Simulation summary

AgMnVO5 (space group Pbam) by r2SCAN+U -> cell volume V (32 atoms) 357.8 Å³
TiW2 (space group P63/mmc) by HSE06 -> cell volume V (12 atoms) 204.7 Å³
CoCuInSb (space group Pmn21) by PBEsol -> cell volume V (Z = 2) 130.5 Å³
Ta4CoNi3Si4 (space group Pm) by PBE -> cell volume V (Z = 1) 161.9 Å³, volume per atom 13.49 Å³
RbAuH2 (space group R-3m) by PET-MAD-S 1.6 (machine-learned potential) (remark: doubtful: it relaxed to a cell whose proportions differ from the given one's by over 8%) -> cell volume V (hexagonal axes) 286.2 Å³, number of atoms in the cell 12
BaNi2V2O8 (barium nickel vanadate) (space group R-3) by PBEsol -> cell volume V (hexagonal axes) 477.5 Å³, number of atoms in the cell 39
NbCo3P2 (space group I4/mmm) by r2SCAN+rVV10 -> cell volume V (24 atoms) 285.8 Å³
VOF (vanadium(III) oxyfluoride) (space group P42/m) by PBE -> cell volume V (Z = 4) 133.6 Å³
LaIrAs (space group I41md) by PBEsol -> cell volume V 259.1 Å³, number of atoms in the cell 12, volume per atom 21.59 Å³
Y2Ga3 (space group Cmcm) by HSE06 -> cell volume V (20 atoms) 446.1 Å³
Sr2Fe(BO3)2 (space group C2/m) by r2SCAN+U -> cell volume V 255.6 Å³, number of formula units Z 2
RuCoPd2Si8 (space group P4mm) by PBEsol -> cell volume V (Z = 1) 175.6 Å³, volume per atom 14.63 Å³
Cd3Y4Fe2 (space group P2/m) by HSE06 (remark: doubtful: it relaxed to a cell whose proportions differ from the given one's by over 8%) -> cell volume V (9 atoms) 218.0 Å³, volume per atom 24.22 Å³
SbPO3F4 (space group P3m1) by r2SCAN+D4 -> cell volume V 120.7 Å³, number of formula units Z 1, volume per atom 13.41 Å³
3C-silicon carbide (space group F-43m) by LDA -> cell volume V (Z = 4) 81.06 Å³
La2ScAlO (space group P4/mmm) by r²SCAN -> cell volume V (5 atoms) 114.7 Å³
hcp Co (space group P63/mmc) by EAM (force field) -> cell volume V 22.29 Å³, number of atoms in the cell 2, volume per atom 11.14 Å³
Mg2AsF (space group R3m) by PET-MAD-S 1.6 (machine-learned potential) -> cell volume V (hexagonal axes, 12 atoms) 220.6 Å³
UCuAs2 (space group P4/nmm) by MACE-MPA-0 (machine-learned potential) -> cell volume V (8 atoms) 149.7 Å³, volume per atom 18.71 Å³
Rb2SrPb2Se4 (space group C2/m) by HSE06 -> cell volume V 639.3 Å³, number of atoms in the cell 18, volume per atom 35.51 Å³
Ti3VC2Si2 (space group Pm) by r2SCAN+D3(BJ) -> cell volume V (8 atoms) 99.06 Å³
CsAsF6 (cesium hexafluoroarsenate) (space group R-3) by r2SCAN+rVV10+SOC -> cell volume V (hexagonal axes, 24 atoms) 385.8 Å³, volume per atom 16.08 Å³
GaAl2BAs4 (space group Cm) by PBEsol -> cell volume V (16 atoms) 326.0 Å³
RhAl3 (space group P63/mmc) by HSE06 -> cell volume V (8 atoms) 120.6 Å³